Calculated properties

Mg₃Hf₅B₈ [P6̄m2] by DFT-r2SCAN => net magnetic moment 0.00 μB per formula unit
K₆PdTe₂ [P6̄] by r²SCAN+rVV10 => total magnetic moment 0.00 μB per formula unit